W2CoAg (space group Pmm2), at 6 GPa
functional: r2SCAN meta-GGA
longest distance from Ag to its first shell of neighbours: 2.844 Å
change in volume: -2.309 %